First-principles data

* Pt$_{4}$La$_{3}$Ge$_{2}$ (space group No. 12): r2SCAN meta-GGA N(E$_{F}$) with SOC 0.57 per eV per atom
* La6BiSe4 (space group Cmcm): r2SCAN+rVV10 N(E$_{F}$) with SOC 0.69 per eV per atom
* Sn$_{3}$Ti$_{13}$ (space group No. 6): r2SCAN meta-GGA N(E$_{F}$) with SOC 0.79 per eV per atom
* Sn$_{2}$AlY (space group No. 123): r2SCAN meta-GGA N(E$_{F}$) with SOC 0.40 per eV per atom